DFT results

At the r2SCAN level, Ba2Zr2N5 [P4/mmm] shows a unit cell volume (Z = 1) of 159.0 Å³.
According to r2SCAN, NaAlSe2 [I-42d] has a cell volume V (Z = 4) of 418.7 Å³.
At the PET-OMat-S (machine-learned potential) level, WC-type VN [P-6m2] shows a conventional cell volume of 17.22 Å³ and a number of formula units Z of 1.
At the LAK level, WTi4C5 [R-3m] shows a cell volume (hexagonal axes) of 311.3 Å³, a number of formula units Z of 3 and a volume per atom of 10.38 Å³.
At the r2SCAN level, PdCuAl2 [Fm-3m] shows a cell volume of 217.4 Å³ and a number of formula units Z of 4.
At the LDA level, iron monoselenide [Cmme] shows a unit cell volume of 141.1 Å³ and a number of formula units Z of 4.
According to r2SCAN, Rb3DyNb2O8 [P-3m1] has a unit cell volume (Z = 1) of 261.8 Å³.
According to MACE-MPA-0+D3(BJ) (machine-learned potential), AlAsSe3 [C2/m] has a cell volume (Z = 4) of 514.5 Å³ and a volume per atom of 25.72 Å³.